Task: estimate the r²SCAN+rVV10 result for CaMgF4 [Cmc2_1, No. 36].
Answer: min. optical phonon freq. 78 cm⁻¹, maximum zone-center phonon frequency with LO-TO splitting 674 cm⁻¹, combined spectral width of the hyperbolic regions 458 cm⁻¹ and ω_min of the polar optical modes 78 cm⁻¹